According to r2SCAN+U+rVV10, CoCsO2 (space group I-42d, #122) has a mass density of 5.31 g/cm^3 and an E_compound − E_competing phases of 16 meV/atom.
According to DFT-r2SCAN, CrTlSe2 (space group R3m, #160) has a cell volume per atom of 23.6 A^3/atom.
According to GFN1-xTB (tight binding), ordered Sn0.25Ge0.75 (space group Cm, #8) (+4.5% shear strain between [001] and [100]) has an E_strain of 3.925 meV/atom and a shear stress τ of 1.044 GPa.
According to DFT-PBEsol, lacunar spinel Mo4GaS8 (space group F-43m, #216) has a mass density of 5.22 g/cm^3 and a Fermi-level density of states of 0.78 per eV per atom.